Simulation summary

[r²SCAN] SrIr6In6 in Immm: Fermi-level density of states = 0.73 per eV per atom
[HSE06] InSe₄Y₅ in #87, neutral Yᵢ center, 30-site supercell, all Δμ = 0 relative to the elemental phases (remark: doubtful: it includes the strain energy of another functional's geometry): formation energy = 4.75 eV
[r2SCAN+U] CoLuO₃Rb in #63: electron m* (∥ c) = 2.0 m_e, electron mass parallel to the a-axis = 2.8 m_e
[r²SCAN] Ta3Nb4W in P4/mmm: unscreened Drude plasma energy = 8.17 eV, energy of the lowest-lying plasmon = 11.63 eV, plasmonic quality factor −ε1/ε2 at 633 nm = 0.03, solar-weighted absorptance of an optically thick sample = 32 %, daylight transmittance of a 10 nm film = 25 %, hyperbolic window width = 0.00 eV
[r2SCAN with HSE06 band edges] huntite (C₄CaMg₃O₁₂), Oᵢ center (remark: further charges may be stable): full width at half maximum of the emission band at 300 K for electron capture at charge -1 = 1.05 eV
[CHGNet 0.3.0 (machine-learned potential)] Ag₅Sr in #191, biaxially strained by +1.5% in the (11-20) plane: wavenumber of the lowest-lying optical phonon at the Brillouin zone centre (negative if imaginary) = 22.77 cm^-1
[r2SCAN+U] Li2VO(SO4)2 in I4cm: energy above the convex hull = 1 meV per atom, density ρ = 2.68 g/cm3
[r²SCAN] Au₃CaSn₂ in #12: unscreened plasma frequency = 4.41 eV, √⟨v_F²⟩ = 7.34 ×10⁵ m/s, ρ0 × λ = 19.7 ×10⁻¹⁶ Ω m², minimum plasma frequency = 3.60 eV, maximum plasma frequency = 4.88 eV, ρλ product along the best axis = 16.5 ×10⁻¹⁶ Ω m²